First-principles data

When Cu2PbZrSe4 (Pm) is calculated with PET-OMat-S (machine-learned potential), the unit cell volume (8 atoms) is 185.8 Å³.